compound & space group & method & remark & result \\
\hline
Fe3PdN & Pm-3m & MACE-MPA-0 (machine-learned potential) & - & unit cell volume 56.43 Å³; number of atoms in the cell 5 \\
monoclinic K2CSe3 & C2/c & r²SCAN & - & volume of the conventional unit cell (24 atoms) 736.1 Å³ \\
hexagonal Au2Nb & P6/mmm & HSE & - & volume of the conventional unit cell (Z = 1) 51.25 Å³ \\
trigonal SnInO3 & P-31m & MACE-MPA-0 (machine-learned potential) & - & unit-cell volume (Z = 2) 178.9 Å³ \\
rhombohedral TiHfC2 & R-3m & PET-OMat-S (machine-learned potential) & - & unit cell volume (hexagonal axes) 136.7 Å³; number of formula units Z 3 \\
orthorhombic V2Fe3O8 & Cmce & PBE+U & - & unit cell volume 626.1 Å³; number of formula units Z 4; volume per atom 12.04 Å³ \\
orthorhombic Zn9Ag2Ba3 & Immm & r²SCAN & - & conventional cell volume (Z = 2) 651.8 Å³ \\
zinc-blende AlAs & F-43m & GGA-PBE & - & volume of the unit cell 188.4 Å³; number of formula units Z 4 \\
cubic Mg3CaTe4 & Pm-3m & vdW-DF3-opt2 & - & unit cell volume (8 atoms) 222.5 Å³; volume per atom 27.81 Å³ \\
monoclinic C12Cl8N4S2 & C2/m & SevenNet-l3i5+D3(BJ) (machine-learned potential) & doubtful: it relaxed to a cell whose proportions differ from the given one's by over 8% & unit cell volume (Z = 2) 916.3 Å³; volume per atom 17.62 Å³ \\
hexagonal AlNi & P63/mmc & DFT-LDA & - & unit cell volume 53.54 Å³; number of atoms in the cell 4 \\
sphalerite (ZnS) & - & GGA-PBEsol & - & cell volume V 153.7 Å³; number of formula units Z 4 \\
Ba8Sr8Ti15SiO48 & I4mm & r²SCANh & - & cell volume (Z = 2) 1954 Å³; volume per atom 12.21 Å³ \\
trigonal ordered Cd0.5Zn0.5Se & P3m1 & r²SCAN & - & unit-cell volume 308.5 Å³; number of atoms in the cell 12 \\
rhombohedral ZnGeAs2 & R3m & SevenNet-l3i5 (machine-learned potential) & - & cell volume V (hexagonal axes) 285.0 Å³; number of formula units Z 3 \\
MoCoB2 & Pnma & r²SCAN & - & unit cell volume (16 atoms) 144.6 Å³ \\
Rb2AgSb & Cmcm & PET-OMat-S (machine-learned potential) & - & unit cell volume 634.3 Å³; number of atoms in the cell 16 \\
orthorhombic AlCsTe2 & Immm & r²SCAN & - & unit cell volume 684.7 Å³; number of atoms in the cell 16 \\
orthorhombic Ag2Mo5 & Fmmm & PET-OMat-S (machine-learned potential) & - & cell volume V (28 atoms) 455.1 Å³; volume per atom 16.25 Å³ \\
hexagonal InCuTi4C2 & P-6m2 & r²SCAN & - & unit cell volume 111.7 Å³; number of atoms in the cell 8 \\
AgTe & Cmcm & r²SCAN & - & volume of the unit cell (Z = 4) 215.8 Å³ \\
tetragonal ordered Mg0.25Cd0.125Hg0.625S & I-42m & HSE & doubtful: two programs disagree under PBEsol & unit cell volume (32 atoms) 802.6 Å³ \\
GaAl4PAs4 & Imm2 & MACE-MPA-0 (machine-learned potential) & - & unit cell volume (20 atoms) 457.4 Å³ \\
FeAl2B2 & P4/mbm & r²SCAN & - & unit cell volume (Z = 2) 95.30 Å³ \\